With r2SCAN+rVV10, we obtain for GeAsTe glass (atomic ratio Ge:As:Te = 29:41:30) (remark: a learned potential made the glass; its conductivities tend to be high) a Cahill–Pohl κ_min at 300 K of 0.33 W/(m K), a Cahill–Pohl κ_min(T → ∞) of 0.33 W/(m K), a longitudinal sound speed c_L of 2.66 km s⁻¹ and a shear-wave velocity V_S of 1.47 km s⁻¹.
With DFT-r2SCAN, we obtain for ZnZr5 [Cmmm] a Zr 4d orbital occupancy per atom of 3.2, an occupied Zr 4d band centre relative to E_F of -1.35 eV, a Zn 3d orbital occupancy per atom of 9.9 and an occupied Zn 3d band centre relative to E_F of -6.81 eV.
Calculations on ordered ZnGeSb0.5As1.5 [C2] with phonons at Γ and the response to a field (r2SCAN) yield a static permittivity entered in the AMSET transport calculation of 16.8 and an effective polar phonon energy of 30 meV.
With LDA+SOC, we obtain for Ca3At2I4 [P-1] (remark: doubtful: it includes the strain energy of another functional's geometry) a ΔE_f of -1.71 eV/atom.
Calculations on NiZrAs2 [P4/nmm] with DFT-r2SCAN yield an imaginary part of the dielectric constant due to interband transitions at 0.5 eV of 59, an imaginary part of the dielectric constant due to interband transitions at 0.75 eV of 61, an imaginary part of the dielectric constant due to interband transitions at 1 eV of 49, an imaginary part of the dielectric constant due to interband transitions at 1.25 eV of 37, an imaginary part of the dielectric constant due to interband transitions at 1.5 eV of 31 and an imaginary part of the dielectric constant due to interband transitions at 2 eV of 24.
With r2SCAN+U, we obtain for the Mn3B2O6(001) surface [Pnnm] (Mn-terminated, with 2 O beneath) an outward shift δz of outer Mn atoms with respect to mid-slab of -0.27 Å.
Calculations on ZnIr2Sc3 [Cmmm] with DFT-r2SCAN yield a position of the reflectivity dip of 390 nm and a reflectivity at the bottom of the spectral dip of 34 %.
With DFT-r2SCAN, we obtain for In2Ba6O [P2_1/c] a magnitude of e²qQ/h at the O site of 0.137 MHz and a highest pure quadrupole resonance frequency of oxygen of 0.037 MHz.
With r2SCAN+U, we obtain for VBa2OF6 [Cc] a modulus of rigidity of 30.0 GPa, an E-modulus of 77.5 GPa, a Poisson's ratio of 0.29, a theoretical density of 4.96 g/cm^3, a bulk modulus −V(∂P/∂V) of 62.3 GPa and a universal elastic anisotropy index of 0.22.
With DFT-r2SCAN, we obtain for SnLaSbO6 [P312] an rms vibrational amplitude of lanthanum in the c direction at 298 K of 0.066 Å, a r.m.s. amplitude of thermal vibration of La transverse to the c-axis at T = 298 K of 0.083 Å, an rms vibrational amplitude of tin in the c direction at 298 K of 0.076 Å, a r.m.s. amplitude of thermal vibration of Sn transverse to the c-axis at T = 298 K of 0.060 Å, an rms vibrational amplitude of antimony in the c direction at 298 K of 0.071 Å and a r.m.s. amplitude of thermal vibration of Sb transverse to the c-axis at T = 298 K of 0.058 Å.
With PET-OMat-S (machine-learned potential), we obtain for TiIr4Al3 [I4/mmm] a ΔE_f of -0.95 eV/atom.
Calculations on Ca2Cs3I2Cl5 [I4/mmm] with r2SCAN+rVV10 shifted to the HSE06 gap yield a RI (long-wavelength limit) of 1.72, an optical permittivity ε_opt of 2.96, a refractive index at 589 nm of 1.75, a long-wavelength birefringence of 0.016, a birefringence value (Δn) at λ = 589 nm of 0.019 and an Abbe number (ν_d) of 36.